crystal & space group & functional & result \\
\hline
Sr$_2$Pb$_2$Bi$_2$AsCl$_3$ & Cm & DFT (PBE) & volume of the conventional unit cell (Z = 2) 654.4 Å³ \\
MgTe & F-43m & PET-OMAD-S (machine-learned potential) & unit-cell volume (Z = 4) 266.8 Å³; volume per atom 33.35 Å³ \\